Simulation summary

compound, space group, method, result
C₃Si₃N₈, Pm, GGA-PBEsol, cell volume V 116.0 Å³; number of formula units Z 1
rock-salt CsBr, Fm-3m, PET-OMat-S (machine-learned potential), volume of the conventional unit cell 404.8 Å³; number of formula units Z 4
MgZn₃S₂Se₂, Pm, GGA-PBEsol, unit cell volume 173.0 Å³; number of formula units Z 1
TiGa7, Fm-3m, HSE, conventional cell volume 538.4 Å³; number of atoms in the cell 32
PbHfO₃, Ima2, SevenNet-l3i5 (machine-learned potential), conventional cell volume 311.2 Å³; number of formula units Z 4; volume per atom 15.56 Å³
LiCuNiF6, R3, r2SCAN+U, cell volume V (hexagonal axes) 290.5 Å³; number of formula units Z 3
FePt3Ni2, Pmmm, MACE-MPA-0 (machine-learned potential), cell volume V 163.4 Å³; number of formula units Z 2
Mg2Be(CN2)3, Pc, r2SCAN+rVV10, unit cell volume (24 atoms) 243.4 Å³
zinc-blende SnTe, -, r2SCAN+rVV10, volume of the unit cell 361.0 Å³; number of atoms in the cell 8
BaCu₅ZnP₂, P4/mmm, r²SCAN, volume of the unit cell 145.6 Å³; number of formula units Z 1
EuRhGa, P4/nmm, MACE-MPA-0 (machine-learned potential), unit cell volume 133.2 Å³; number of atoms in the cell 6
BaAg₂Zn₃, Cmcm, r²SCAN, unit cell volume 515.0 Å³; number of atoms in the cell 24; volume per atom 21.46 Å³